PbIBr [Pnma] by DFT-PBE -> total spin moment 0.00 μB/formula unit
Ga₃Cr₂LiO₈ [R3m] by PBE+U (remark: another spin order may be lower) -> total spin moment 6.01 μB/formula unit
ZnTe [P6₄22] by r2SCAN+rVV10 -> total spin moment 0.00 μB/formula unit
MnAuF5 [P-1] by r2SCAN+U -> total spin moment 0.00 μB/formula unit
Ta₄BTe [Cmcm] by DFT-PBE -> total spin moment 0.00 μB/formula unit
triclinic NbS₃ by r2SCAN+rVV10 -> total spin moment 0.00 μB/formula unit
Na₂K₃Se₄I [P6₃/mmc] by r2SCAN+rVV10 -> total spin moment 0.00 μB/formula unit
LaCrAl5 [P4/mmm] by DFT-r2SCAN -> total spin moment 0.00 μB/formula unit
bixbyite La₂O₃ by DFT-HSE06 -> total spin moment 0.00 μB/formula unit
cubic perovskite FeRbF₃ by RPBE (remark: not the ground state) -> total spin moment 0.00 μB/formula unit
Ta₃N₄ [Pnma] by DFT-r2SCAN -> total spin moment 0.00 μB/formula unit
MnNbLaGe₂ [I4̄m2] by HSE12 -> total spin moment 3.00 μB/formula unit
Ba2TiO4 [P21/c] by DFT-HSE06 -> total spin moment 0.00 μB/formula unit
In₂AgSbTe₂ [Cm] by DFT-HSE06 -> total spin moment 0.00 μB/formula unit
Tl2Ti2O7 [Fd-3m] by DFT-r2SCAN -> total spin moment 0.00 μB/formula unit
InAsS₃ [Pnma] by r2SCAN+rVV10 -> total spin moment 0.00 μB/formula unit